[r2SCAN+rVV10 shifted to the HSE06 gap] Tl3ICl2 (Immm): n_a(589 nm) = 2.34, refractive index along the b axis at 589 nm = 2.36, refractive index along the c axis at 589 nm = 2.35
[r2SCAN+rVV10] sphalerite-type CdTe: density-of-states mass of conduction electrons = 0.094 m₀, 300 K effective density of conduction-band states N_C = 7.2e+17 cm^-3, energy separation between the two lowest conduction bands = 3.71 eV, hole effective mass m_h* = 0.57 m₀, valence band DOS mass = 1.7 m₀, effective density of states in the valence band at 300 K = 5.5e+19 cm^-3 [observed: hole mass = 0.63 m_e]